Calculated properties

At the r²SCAN level, cubic Mg<sub>23</sub>Ce<sub>6</sub>Ge (space group Fm-3m, cubic) shows a Ce 5d PDOS at E<sub>F</sub> (states/eV/Ce atom) of 1.36, a Ce 4f PDOS at E<sub>F</sub> (states/eV/Ce atom) of 0.38, a Ge 4s PDOS at E<sub>F</sub> (states/eV/Ge atom) of 0.012 and a Ge 4p PDOS at E<sub>F</sub> (states/eV/Ge atom) of 0.13.

At the r²SCAN+U level, CuMoF6 (space group P-1) shows an upper limit of the phonon spectrum of 672 cm^-1, a highest LO phonon frequency at Γ of 672 cm^-1, a mean phonon frequency of 284 cm^-1, a Debye temperature from the mean phonon frequency of 545 K, a maximum phonon gap width Δω<sub>max</sub> of 26 cm^-1 and a zero-point vibrational energy (ZPVE) of 52.8 meV atom⁻¹.